Calculated properties

TlAsF₆ (thallium hexafluoroarsenate) (space group R3̄, #148), +1.5% (112̄0) biaxial strain by GW (G0W0 from PBEsol) => theoretical min. direct gap 8.888 eV
amorphous Ge₂₆As₁₆Ga₁₂Se₃₄Te₁₂ by a learned potential => mass density (ρ) 4.796 g/cm3, number density n 35.489 atoms/nm³, average number of nearest neighbors per atom 3.067
Pb4Zr3TiO12 (space group Pm), electrons by r²SCAN+SOC => highest power factor normalised by the relaxation time at room temperature 11 ×10¹⁰ W/(m K² s), highest power factor normalised by the relaxation time at 600 K 25 ×10¹⁰ W/(m K² s), highest power factor normalised by the relaxation time at 900 K 32 ×10¹⁰ W/(m K² s)
TaW₈ (space group I4/mmm, #139) by r²SCAN+rVV10 => formation energy per atom -0.05 eV atom⁻¹